Computed values

Calculations on KLuMn2F8 (space group I422, #97) with DFT-r2SCAN yield a magnetic moment per formula unit of 0.00 μB.
With LAK, we obtain for Ba2FeBiO6 (space group Fm-3m) (remark: not the ground state) a net magnetic moment of 3.26 μB per formula unit.
Calculations on Ni12Ge4SiTe7 (space group R3m, #160) with DFT-r2SCAN yield a magnetic moment of 0.00 μB per formula unit.
With DFT-r2SCAN, we obtain for h-BN-type ZnO a net magnetic moment of 0.00 μB/formula unit.
With r2SCAN+rVV10, we obtain for ZnIn3As3Te (space group R3m, #160) a total magnetic moment per formula unit of 0.00 μB.
With r2SCAN+rVV10, we obtain for Ca2Pb (space group Pnma, #62) a magnetic moment of 0.00 μB/formula unit.
Calculations on K3I2Br (space group P-3m1) with DFT-r2SCAN yield a net moment of 0.00 μB/formula unit.
Calculations on La2RuAlO6 (space group R-3, #148) with rSCAN (remark: other calculations of this phase find no net moment) yield a net magnetic moment of 1.00 μB/formula unit.
Calculations on WRh7 (space group Fm-3m, #225) with DFT-r2SCAN yield a total spin moment of 0.00 μB/formula unit.
Calculations on KBiO3 (space group Pnma, #62) with BEEF-vdW yield a net moment per formula unit of 0.00 μB.
Calculations on Sr2AlV11O22 (space group Amm2, #38) with r2SCAN+U yield a total spin moment of 0.00 μB/formula unit.
With DFT-r2SCAN, we obtain for Cs2Pd3Hg5 (space group R-3m, #166) a magnetic moment per formula unit of 0.00 μB.